At the DFT-r2SCAN level, CaAuZnGa2 (Imm2) shows an Au 5d PDOS per atom integrated over occupied states of 9.7, an occupied Au 5d band center relative to the Fermi level of -5.12 eV, a Zn 3d PDOS per atom integrated over occupied states of 10, an occupied Zn 3d band center relative to the Fermi level of -7.53 eV, a Ga 4s PDOS per atom integrated over occupied states of 1.3 and an occupied Ga 4s band center relative to the Fermi level of -6.56 eV. At the r2SCAN+rVV10 level, K3In3SnS8 (R-3m) shows a K 3p PDOS per atom integrated over occupied states of 6.0, a VBM-referenced center of mass of the occupied K 3p partial DOS of -12.97 eV, an In 5s PDOS per atom integrated over occupied states of 0.9, a VBM-referenced center of mass of the occupied In 5s partial DOS of -5.48 eV, an In 5p PDOS per atom integrated over occupied states of 1.6 and a Sn 5s PDOS per atom integrated over occupied states of 1.2.